ordered ScTa0.5Nb0.5Se4 (C2) by r²SCAN (remark: without LO-TO splitting) => highest optical phonon frequency at Γ 280 1/cm
Ga5La3GeO14 (P321) by r²SCAN => electron density-of-states effective mass 0.45 m_e, N_C (300 K) 7.6e+18 cm⁻³, E_CB2 − E_CB1 0.99 eV, effective mass of holes 4.4 m_e, hole density-of-states effective mass 7.4 m_e, 300 K effective density of valence-band states N_V 5e+20 cm⁻³
FrNbTe3 (P63mc) by r2SCAN+rVV10 => nearest-neighbour Nb–Te distance 2.71 Å, nearest-neighbour Fr–Te distance 3.96 Å
KLi2As (Pmmn) by HSE => ion-clamped dielectric constant 5.43, refr. index 2.33, birefringence 0.075, normal-incidence reflectivity from ε_∞ 0.159, electronic contribution to the polarizability 13.2 Å³ per formula unit